Calculated properties

| crystal | space group | theory | result |
|---|---|---|---|
| PdB2S4O16 | P-1 | r2SCAN+rVV10 | mean Bader basin volume (Pd) 16.5 Å³; mean Bader basin volume (B) 1.1 Å³; mean Bader basin volume (S) 3.6 Å³; mean Bader basin volume (O) 15.0 Å³ |
| TiV6Mo3 | P21/m | DFT (r2SCAN) | mean Bader basin volume (Ti) 11.7 Å³; mean Bader basin volume (V) 12.6 Å³; mean Bader basin volume (Mo) 18.6 Å³ |
| Li4Dy3BiS8 | R-3m | DFT (r2SCAN) | mean Bader basin volume (Li) 4.0 Å³; mean Bader basin volume (Dy) 15.4 Å³; mean Bader basin volume (Bi) 20.5 Å³; mean Bader basin volume (S) 31.0 Å³ |
| Ni6TaHf | P-6m2, No. 187 | DFT (r2SCAN) | mean Bader basin volume (Hf) 11.8 Å³; mean Bader basin volume (Ta) 12.8 Å³; mean Bader basin volume (Ni) 12.2 Å³ |